First-principles data

At the r²SCAN level, Pd2ZrIn [Fm-3m] shows a V/N of 18 Å^3/atom.
According to r²SCAN, Cu<sub>2</sub>Mg<sub>2</sub>P<sub>4</sub>Sr<sub>3</sub> [P-3m1, no. 164] has an effective LO phonon energy ħω_LO of 34 meV.